DFT results

Crystal & Symmetry & System & Method & Remark & Result \\
\hline
B2 SrTe & - & at 3 GPa & PBEsol & - & median energy of optical transitions 4.216 eV \\
BaBi$_2$O$_6$Sr & Cm, no. 8 & - & r2SCAN & doubtful: two programs disagree under PBEsol & median energy of optical transitions 3.397 eV \\
LiAlSe2 & Aem2 & - & r2SCAN & - & median energy of optical transitions 6.631 eV; ΔE vs. I$\bar{4}$2d order 52.61 meV atom⁻¹ \\
ordered Ba$_{0.25}$Sr$_{0.75}$O$_2$ & Pmm2, no. 25 & +2.25% shear strain between [001] and [100] & PBEsol & - & median energy of optical transitions 9.350 eV; total energy per atom referenced to zero strain 1.002 meV atom⁻¹; shear stress 0.792 GPa \\
H4Pb2CuO4Cl2 & P4mm & - & evGW@r2SCAN & - & median energy of optical transitions 12.91 eV \\
γ-Si3N4 & Fd-3m & +3% biaxial strain in the (111) plane, other dimensions held & r2SCAN & - & median energy of optical transitions 10.39 eV; total energy per atom referenced to zero strain 37.20 meV atom⁻¹; ⟨σ$_∥$⟩ (tension positive) 22.98 GPa \\
AgBr$_3$Fr$_4$ & Cmmm, no. 65 & - & r2SCAN & - & median energy of optical transitions 7.355 eV \\
PtTl2F6 & P-3m1 & +3% uniaxial strain along [1-100] & PBEsol & - & median energy of optical transitions 6.841 eV; total energy per atom referenced to zero strain 1.064 meV atom⁻¹; axial stress under uniaxial loading (tensile positive) 0.822 GPa \\